{"formula": "BaNb2V2O11", "sg": "R-3m", "case": "neutral O vacancy, site 6c at 0 0 0.34, O-rich", "xc": "r2SCAN meta-GGA", "Δμ_tot [Bohr magnetons]": 0.0}